NiV in Cmmm by HISS (remark: doubtful: it relaxed to a cell whose proportions differ from the given one's by over 8%) => wavenumber of the lowest-lying optical phonon at the Brillouin zone centre (negative if imaginary) -70.42 cm-1
chalcopyrite InCuSe₂, 2 GPa by r2SCAN meta-GGA => wavenumber of the lowest-lying optical phonon at the Brillouin zone centre (negative if imaginary) 54.50 cm-1, orientation-averaged phonon thermal conductivity at 300 K 7.740 W/mK, in-plane (⊥ c) lattice thermal conductivity at 300 K 7.723 W/mK, κ_L along the c axis at 300 K 7.774 W/mK, mean κ_lat of the monoisotopic crystal at T = 300 K 7.802 W/mK; vs measured: InCuSe2 (I-42d) at ambient pressure: thermal conductivity 0.086 W/(cm K), or 8.6 W/(m K) (273 K), thermal conductivity 3.7 W/(m K) (298 K); InCuSe2 (chalcopyrite, I-42d) at ambient pressure: thermal conductivity 0.086 W/(cm K)
Zn₄Hg₂S₃Te₃ in P3m1 by DFT (PBEsol) => wavenumber of the lowest-lying optical phonon at the Brillouin zone centre (negative if imaginary) 12.23 cm-1
MoSi2-type PdTi₂ in I4/mmm, +1.5% biaxial (110) strain at constant perpendicular cell length by HSE06 hybrid DFT => wavenumber of the lowest-lying optical phonon at the Brillouin zone centre (negative if imaginary) 136.3 cm-1
CdIrCa₂C in P4/mmm by vdW-DF-cx => wavenumber of the lowest-lying optical phonon at the Brillouin zone centre (negative if imaginary) 19.12 cm-1
IrMoZrHf in F4̄3m by DFT (PBEsol) => wavenumber of the lowest-lying optical phonon at the Brillouin zone centre (negative if imaginary) 142.1 cm-1, e-ph coupling constant 0.532, average distance an electron travels between collisions at 300 K 6.996 nm
NaSbTe₂ in P4mm by BEEF-vdW => wavenumber of the lowest-lying optical phonon at the Brillouin zone centre (negative if imaginary) -86.02 cm-1
MoS₂ in P6₃mc by r2SCAN+rVV10 => wavenumber of the lowest-lying optical phonon at the Brillouin zone centre (negative if imaginary) 35.90 cm-1
AlNi₂ in Fd3̄m by SevenNet-0 (machine-learned potential) => wavenumber of the lowest-lying optical phonon at the Brillouin zone centre (negative if imaginary) -82.23 cm-1
Ti3WN2 in Imm2 by PET-OMat-S (machine-learned potential) => wavenumber of the lowest-lying optical phonon at the Brillouin zone centre (negative if imaginary) 153.8 cm-1
BaZr2As2 in I4/mmm by DFT (PBEsol) => wavenumber of the lowest-lying optical phonon at the Brillouin zone centre (negative if imaginary) 73.83 cm-1, phonon-induced electrical resistivity parallel to the basal plane at 300 K 40.58 uOhm cm, ρ_c (phonon-limited, 300 K) 79.36 uOhm cm, e-ph coupling constant 0.569, average distance an electron travels between collisions at 300 K 3.442 nm
In₆Ir in P4/mmm by DFT (PBEsol) => wavenumber of the lowest-lying optical phonon at the Brillouin zone centre (negative if imaginary) 32.16 cm-1
MoFe3Si2 in P4/mmm by HSE06 hybrid DFT => wavenumber of the lowest-lying optical phonon at the Brillouin zone centre (negative if imaginary) 142.5 cm-1
PbCdSe2 in R-3m by DFT (PBEsol) => wavenumber of the lowest-lying optical phonon at the Brillouin zone centre (negative if imaginary) 62.96 cm-1
ZrPd2In in Fm-3m by HSE06 hybrid DFT => wavenumber of the lowest-lying optical phonon at the Brillouin zone centre (negative if imaginary) 72.44 cm-1
Mo₂W₂Ge₃Si₅ in P4mm by SevenNet-l3i5 (machine-learned potential) => wavenumber of the lowest-lying optical phonon at the Brillouin zone centre (negative if imaginary) 70.68 cm-1
LaSi₄C₄ in P6̄m2 by PET-OMAD-S (machine-learned potential) => wavenumber of the lowest-lying optical phonon at the Brillouin zone centre (negative if imaginary) -207.3 cm-1
gamma AlTi, -1% uniaxial strain parallel to [001] by DFT-LDA => wavenumber of the lowest-lying optical phonon at the Brillouin zone centre (negative if imaginary) 278.8 cm-1
GaInAg₂Se₄ in I4̄ by r2SCAN meta-GGA => wavenumber of the lowest-lying optical phonon at the Brillouin zone centre (negative if imaginary) 24.10 cm-1
Cd2Sn2As2BiSb in C2, +2.4% uniaxial strain along [100] by SevenNet-l3i5+D3(BJ) (machine-learned potential) => wavenumber of the lowest-lying optical phonon at the Brillouin zone centre (negative if imaginary) 30.98 cm-1
In3GaPSb3 in Pm, +3% shear strain between [001] and [010] by DFT (PBEsol) => wavenumber of the lowest-lying optical phonon at the Brillouin zone centre (negative if imaginary) 25.57 cm-1
ordered ZnSe₀.₅Te₀.₅ in P3m1, 0.5 GPa by PET-MAD-S 1.6 (machine-learned potential) => wavenumber of the lowest-lying optical phonon at the Brillouin zone centre (negative if imaginary) 29.76 cm-1
NbPSe in Immm by SevenNet-0 (machine-learned potential) => wavenumber of the lowest-lying optical phonon at the Brillouin zone centre (negative if imaginary) 78.36 cm-1
PbOsNbLi in F4̄3m by MACE-MPA-0+D3(BJ) (machine-learned potential) => wavenumber of the lowest-lying optical phonon at the Brillouin zone centre (negative if imaginary) 142.9 cm-1
NiK₂Br₅ in I4mm by SevenNet-l3i5 (machine-learned potential) => wavenumber of the lowest-lying optical phonon at the Brillouin zone centre (negative if imaginary) 26.43 cm-1
PbPd₅ in C2/m by PET-MAD-S 1.6 (machine-learned potential) => wavenumber of the lowest-lying optical phonon at the Brillouin zone centre (negative if imaginary) 75.87 cm-1
Ta7W5 in Cmmm by PET-OMat-S (machine-learned potential) => wavenumber of the lowest-lying optical phonon at the Brillouin zone centre (negative if imaginary) 66.30 cm-1
KLi2VO4 in I-42m by DFT (PBEsol) => wavenumber of the lowest-lying optical phonon at the Brillouin zone centre (negative if imaginary) 157.0 cm-1, orientationally averaged electronic relative permittivity ε_r,∞ 3.240, directionally averaged long-wavelength refractive index 1.800, birefringence n_∥ − n_⊥ relative to the optic axis 0.041
SnMg₃SrN₄ in Cm, biaxially strained by +2.25% in the (001) plane by SevenNet-0 (machine-learned potential) => wavenumber of the lowest-lying optical phonon at the Brillouin zone centre (negative if imaginary) 52.47 cm-1
RuGe₂ in Pnnm by DFT (PBEsol) => wavenumber of the lowest-lying optical phonon at the Brillouin zone centre (negative if imaginary) -77.25 cm-1
Rb2Se5 in C2/m by WC => wavenumber of the lowest-lying optical phonon at the Brillouin zone centre (negative if imaginary) 49.21 cm-1
InPd₂Ta in P4/mmm by DFT (PBEsol) => wavenumber of the lowest-lying optical phonon at the Brillouin zone centre (negative if imaginary) 94.78 cm-1, phonon-induced electrical resistivity parallel to the basal plane at 300 K 19.35 uOhm cm, ρ_c (phonon-limited, 300 K) 18.73 uOhm cm, e-ph coupling constant 0.666, average distance an electron travels between collisions at 300 K 5.897 nm